Simulation summary

DFT (r2SCAN) run on PbHf3O8 (P2) finished: m_e* = 1.43 mₑ
r2SCAN+rVV10 run on Ag(C6H4N2)2(NO3) (C2) finished: m_e* = 2.90 mₑ
DFT (PBEsol) run on Cu2ZrS3 (Cc) finished: m_e* = 0.76 mₑ
r2SCAN+U run on Ba3V4(PO4)6 (P21) finished: m_e* = 43.00 mₑ